Within r2SCAN with HSE06 band edges, La vacancy in LaAlO3 [Cmcm] (site 4a at 0 0 0) is found to have a full width at half maximum of the emission band at 300 K for electron capture at charge -2 of 0.72 eV. Within r2SCAN, HfNiSb [P-6m2] is found to have a mean ε2 over 800–2500 nm (interband only, no Drude term) of 16. Within r2SCAN, Sc5Ga2Bi [I4/mcm] is found to have a principal component of the electric field gradient at the gallium site of 5.37 ×10²¹ V/m², an EFG asymmetry (Ga) of 0.54, an absolute value of the nuclear quadrupole coupling constant of gallium of 22.2 MHz, a highest Ga NQR frequency of 11.6 MHz, a principal component of the electric field gradient at the bismuth site of 5.76 ×10²¹ V/m² and an EFG asymmetry (Bi) of 0.00. Within r2SCAN+rVV10, SrGe2S5 [Fd-3m] is found to have a mean Bader charge on strontium atoms of 1.63 e, a mean Bader charge on germanium atoms of 1.45 e and a mean Bader charge on sulfur atoms of -0.91 e.